compound & symmetry & case & method & remark & result \\
\hline
Pd5Tl2Y & I4/mmm & (001) face, slab: large & RPBE & relaxed again to a c axis 8% longer than its try's & adsorption energy of atomic oxygen at the GGA-RPBE level 2.20 eV \\
MgScY & I4mm & - & r2SCAN & - & shortest Sc–Mg bond length 3.17 Å; shortest Y–Mg bond length 3.36 Å \\
VW7 & P4/mmm & - & r2SCAN & - & spectral reflectance R(λ) at 450 nm 52 %; spectral reflectance R(λ) at 550 nm 54 %; spectral reflectance R(λ) at 633 nm 58 %; spectral reflectance R(λ) at 650 nm 59 % \\
FI3Sn & Pnma & under 4.5 GPa pressure & HSE06+D3(BJ) & - & calculated E_gap 1.0 eV \\
Heusler Co2TiAl & Fm-3m & (100) surface, ending in half a plane of Co over TiAl & r2SCAN & - & outward relaxation of surface Co atoms relative to the slab center -0.14 Å \\
K3O6PmTm2 & C2/m & - & r2SCAN & - & splitting of the top two valence bands 0.00 eV \\
AuAl & I4/mcm & Zn substituting for Al, 1 in 16 & r2SCAN & - & unit-cell parameter a 8.754 Å; length of lattice vector c 4.782 Å; doped-site bond distance d_avg, averaged over the 6 nearest neighbours 2.632 Å; volume change per atom -0.003 % \\
B2FeMn & P21/m & (012) face, outermost layer 2 B, subsurface MnFe & r2SCAN & - & outward relaxation of surface B atoms relative to the slab center -0.04 Å \\
B2 RuTi & - & - & r2SCAN & - & real part of the dielectric function at 633 nm 29; ε2 at 633 nm 37 \\
NiSn4 & P3121 & keeping the IrSn4 lattice & rev-vdW-DF2 & - & density of states N(E) averaged over approximately EF ± 0.4 eV 0.455 states/eV per atom \\
AuGaTi & R3m & temperature: 300 & r2SCAN & - & κph ∥ c (300 K, BTE, r2SCAN) 11.42 W/m-K \\
AsCuMg & P63mc & - & PBEsol & - & density of states N(E) averaged over approximately EF ± 0.2 eV 0.094 states/eV per atom; isotropic shear modulus μ (Hill approximation) 23.66 GPa; E_VRH 63.00 GPa; elastic stiffness constant C11 150.9 GPa; elastic stiffness constant C12 44.68 GPa; elastic stiffness constant C13 27.89 GPa \\